{"formula": "InAsO4", "sg": "P21/c", "xc": "DFT-r2SCAN", "κL along a at room temperature (BTE, r2SCAN) [W m⁻¹ K⁻¹]": 8.98, "lattice thermal conductivity along the b axis at room temperature (BTE, r2SCAN) [W m⁻¹ K⁻¹]": 8.80, "lattice thermal conductivity κL in the c direction at room temperature from the phonon BTE with the r2SCAN functional [W m⁻¹ K⁻¹]": 9.58, "phonon MFP at 50% of cumulative κL at room temperature from the Boltzmann transport equation with r2SCAN [nm]": 23.5, "isotopically pure average lattice thermal conductivity at room temperature (r2SCAN, BTE) [W m⁻¹ K⁻¹]": 9.52, "r2SCAN BTE 4ph share of heat-carrying phonon scattering at room temperature [%]": 4.3}
{"formula": "double perovskite Sr2ScTaO6", "sg": "P21/c", "xc": "DFT-r2SCAN", "κL along a at room temperature (BTE, r2SCAN) [W m⁻¹ K⁻¹]": 3.21, "lattice thermal conductivity along the b axis at room temperature (BTE, r2SCAN) [W m⁻¹ K⁻¹]": 3.54, "lattice thermal conductivity κL in the c direction at room temperature from the phonon BTE with the r2SCAN functional [W m⁻¹ K⁻¹]": 3.26, "phonon MFP at 50% of cumulative κL at room temperature from the Boltzmann transport equation with r2SCAN [nm]": 18.1, "isotopically pure average lattice thermal conductivity at room temperature (r2SCAN, BTE) [W m⁻¹ K⁻¹]": 3.36, "r2SCAN BTE 4ph share of heat-carrying phonon scattering at room temperature [%]": 12.3}
{"formula": "Ga2SbP", "sg": "I-42d", "xc": "DFT-r2SCAN", "κL along a at room temperature (BTE, r2SCAN) [W m⁻¹ K⁻¹]": 29.30, "lattice thermal conductivity along the b axis at room temperature (BTE, r2SCAN) [W m⁻¹ K⁻¹]": 29.30, "lattice thermal conductivity κL in the c direction at room temperature from the phonon BTE with the r2SCAN functional [W m⁻¹ K⁻¹]": 25.79, "phonon MFP at 50% of cumulative κL at room temperature from the Boltzmann transport equation with r2SCAN [nm]": 295.6, "isotopically pure average lattice thermal conductivity at room temperature (r2SCAN, BTE) [W m⁻¹ K⁻¹]": 29.30, "r2SCAN BTE 4ph share of heat-carrying phonon scattering at room temperature [%]": 12.6}
{"formula": "Mg2ZnSe2S", "sg": "Cmc21", "xc": "DFT-r2SCAN", "κL along a at room temperature (BTE, r2SCAN) [W m⁻¹ K⁻¹]": 9.83, "lattice thermal conductivity along the b axis at room temperature (BTE, r2SCAN) [W m⁻¹ K⁻¹]": 10.78, "lattice thermal conductivity κL in the c direction at room temperature from the phonon BTE with the r2SCAN functional [W m⁻¹ K⁻¹]": 11.18, "phonon MFP at 50% of cumulative κL at room temperature from the Boltzmann transport equation with r2SCAN [nm]": 144.4, "isotopically pure average lattice thermal conductivity at room temperature (r2SCAN, BTE) [W m⁻¹ K⁻¹]": 11.01, "r2SCAN BTE 4ph share of heat-carrying phonon scattering at room temperature [%]": 10.9}
{"formula": "Cu2InGaTeS3", "sg": "P1", "xc": "DFT-r2SCAN", "κL along a at room temperature (BTE, r2SCAN) [W m⁻¹ K⁻¹]": 5.80, "lattice thermal conductivity along the b axis at room temperature (BTE, r2SCAN) [W m⁻¹ K⁻¹]": 5.76, "lattice thermal conductivity κL in the c direction at room temperature from the phonon BTE with the r2SCAN functional [W m⁻¹ K⁻¹]": 5.81, "phonon MFP at 50% of cumulative κL at room temperature from the Boltzmann transport equation with r2SCAN [nm]": 137.4, "isotopically pure average lattice thermal conductivity at room temperature (r2SCAN, BTE) [W m⁻¹ K⁻¹]": 5.89, "r2SCAN BTE 4ph share of heat-carrying phonon scattering at room temperature [%]": 13.6}
{"formula": "1T-HfS2", "sg": "P-3m1", "xc": "r²SCAN+D4", "κL along a at room temperature (BTE, r2SCAN) [W m⁻¹ K⁻¹]": 18.57, "lattice thermal conductivity along the b axis at room temperature (BTE, r2SCAN) [W m⁻¹ K⁻¹]": 18.57, "lattice thermal conductivity κL in the c direction at room temperature from the phonon BTE with the r2SCAN functional [W m⁻¹ K⁻¹]": 1.97, "r2SCAN BTE 4ph share of heat-carrying phonon scattering at room temperature [%]": 7.0, "phonon MFP at 50% of cumulative κL at room temperature from the Boltzmann transport equation with r2SCAN [nm]": 84.0, "isotopically pure average lattice thermal conductivity at room temperature (r2SCAN, BTE) [W m⁻¹ K⁻¹]": 13.12}